Task: estimate the r2SCAN result for GdMg$_2$Ag [#225].
Answer: λ$_{dip}$ (reflectance) 510 nm and reflectance at the local minimum of the reflection spectrum 47 %

Task: estimate the r2SCAN result for NaCd4As3 [R-3m].
Answer: λ$_{dip}$ (reflectance) 530 nm and reflectance at the local minimum of the reflection spectrum 35 %

Task: estimate the r2SCAN result for La$_2$ScPd$_4$Ga$_3$ [#115].
Answer: λ$_{dip}$ (reflectance) 400 nm and reflectance at the local minimum of the reflection spectrum 38 %

Q: What does r2SCAN give for Ta2RhPd6 [C2/m]?
A: The λ$_{dip}$ (reflectance) is 510 nm and the reflectance at the local minimum of the reflection spectrum is 55 %.

Q: What does r2SCAN give for YIrSn [#62]?
A: The λ$_{dip}$ (reflectance) is 600 nm and the reflectance at the local minimum of the reflection spectrum is 40 %.

Q: What does r2SCAN give for La$_2$RhGa$_4$Sn$_2$ [#139]?
A: The λ$_{dip}$ (reflectance) is 540 nm and the reflectance at the local minimum of the reflection spectrum is 52 %.

Task: estimate the r2SCAN result for NbSnBi [Fddd].
Answer: λ$_{dip}$ (reflectance) 520 nm and reflectance at the local minimum of the reflection spectrum 53 %

Task: estimate the r2SCAN result for Y$_4$PdIn$_3$ [#123].
Answer: λ$_{dip}$ (reflectance) 630 nm and reflectance at the local minimum of the reflection spectrum 51 %

Q: What does r2SCAN give for Sc$_3$Ru$_3$Ge$_2$Si [#189]?
A: The λ$_{dip}$ (reflectance) is 520 nm and the reflectance at the local minimum of the reflection spectrum is 47 %.

Task: estimate the r2SCAN result for MgIn [#51].
Answer: λ$_{dip}$ (reflectance) 660 nm and reflectance at the local minimum of the reflection spectrum 76 %

Q: What does r2SCAN give for BiNbSe [#12]?
A: The λ$_{dip}$ (reflectance) is 600 nm and the reflectance at the local minimum of the reflection spectrum is 45 %.

Task: estimate the r2SCAN result for rutile NbO2 [P42/mnm].
Answer: λ$_{dip}$ (reflectance) 400 nm and reflectance at the local minimum of the reflection spectrum 12 %

Task: estimate the r2SCAN result for NbAgZn$_2$ [#123].
Answer: λ$_{dip}$ (reflectance) 440 nm and reflectance at the local minimum of the reflection spectrum 45 %

Q: What does r2SCAN give for PdCu$_4$Al$_2$ [#139]?
A: The λ$_{dip}$ (reflectance) is 420 nm and the reflectance at the local minimum of the reflection spectrum is 40 %.

Q: What does r2SCAN give for Mg2Zn5Ga3 [Ibam]?
A: The λ$_{dip}$ (reflectance) is 480 nm and the reflectance at the local minimum of the reflection spectrum is 66 %.

Q: What does r2SCAN+rVV10 give for BaSrLa2Se4 [P2/m]?
A: The λ$_{dip}$ (reflectance) is 510 nm and the reflectance at the local minimum of the reflection spectrum is 7 %.

Task: estimate the r2SCAN+rVV10 result for BaMgRuP [#129].
Answer: λ$_{dip}$ (reflectance) 460 nm and reflectance at the local minimum of the reflection spectrum 35 %

Q: What does r2SCAN give for TaPd$_4$In [#12]?
A: The λ$_{dip}$ (reflectance) is 460 nm and the reflectance at the local minimum of the reflection spectrum is 50 %.

Q: What does r2SCAN give for BaPdZnSi$_2$ [#119]?
A: The λ$_{dip}$ (reflectance) is 530 nm and the reflectance at the local minimum of the reflection spectrum is 40 %.

Q: What does r2SCAN give for Mg4RhPd [P4/mmm]?
A: The λ$_{dip}$ (reflectance) is 520 nm and the reflectance at the local minimum of the reflection spectrum is 44 %.

Task: estimate the r2SCAN+rVV10 result for K2Tl2Te2S [C2/m].
Answer: λ$_{dip}$ (reflectance) 510 nm and reflectance at the local minimum of the reflection spectrum 22 %

Q: What does r2SCAN give for AgAu$_7$ [#225]?
A: The λ$_{dip}$ (reflectance) is 440 nm and the reflectance at the local minimum of the reflection spectrum is 38 %.

Task: estimate the r2SCAN result for PtInSi [P4/nmm].
Answer: λ$_{dip}$ (reflectance) 550 nm and reflectance at the local minimum of the reflection spectrum 44 %

Q: What does r2SCAN give for Ba2Sr3Al5Sn [P-6m2]?
A: The λ$_{dip}$ (reflectance) is 460 nm and the reflectance at the local minimum of the reflection spectrum is 45 %.

Q: What does r2SCAN+rVV10 give for La4SnPSe2 [P2/m]?
A: The λ$_{dip}$ (reflectance) is 570 nm and the reflectance at the local minimum of the reflection spectrum is 28 %.

Q: What does r2SCAN give for Mg$_6$IrIn$_2$ [#189]?
A: The λ$_{dip}$ (reflectance) is 510 nm and the reflectance at the local minimum of the reflection spectrum is 64 %.

Q: What does r2SCAN give for TiZn$_6$ [#166]?
A: The λ$_{dip}$ (reflectance) is 540 nm and the reflectance at the local minimum of the reflection spectrum is 41 %.

Q: What does r2SCAN give for Mg$_3$RhSn [#63]?
A: The λ$_{dip}$ (reflectance) is 650 nm and the reflectance at the local minimum of the reflection spectrum is 48 %.

Q: What does r2SCAN give for Zr$_7$In$_3$N$_2$ [#65]?
A: The λ$_{dip}$ (reflectance) is 720 nm and the reflectance at the local minimum of the reflection spectrum is 49 %.

Task: estimate the r2SCAN result for Y$_4$ScCu$_5$ [#123].
Answer: λ$_{dip}$ (reflectance) 410 nm and reflectance at the local minimum of the reflection spectrum 30 %

Q: What does r2SCAN give for Sc$_2$RuGaC [#123]?
A: The λ$_{dip}$ (reflectance) is 510 nm and the reflectance at the local minimum of the reflection spectrum is 44 %.

Q: What does r2SCAN give for TiV$_3$ [#225]?
A: The λ$_{dip}$ (reflectance) is 490 nm and the reflectance at the local minimum of the reflection spectrum is 47 %.